DFT results

crystal; space group; case; method; remark; result; observed
Sr3Cu2Zn2As4; P-3m1; at 300 kelvin; r2SCAN; -; "frequency ω at which the normalized cumulative κL of 100 nm grains reaches 50% 65 cm⁻¹; frequency ω at which the normalized cumulative κL of 100 nm grains reaches 90% 135 cm⁻¹"; -
Hf2N2S; Immm; C on N's site; HSE06; -; "(+3/−1) charge transition level above the VBM 0.77 eV; (+3/−1) charge transition level below the CBM 2.43 eV"; -
FeCo; Fd-3m; -; r2SCAN; -; "saturation magnetization 2.40 T; electron spin polarisation at εF -59 %"; FeCo (phase not stated): saturation magnetisation = 2.45 T (nominal 50% Co binary alloy)
Im-3m Fe(110) on P4/nmm Ba2OTe(001); -; -; r2SCAN+rVV10; this method failed a lab check: work of separation; interface separation energy 1.03 J/m^2; -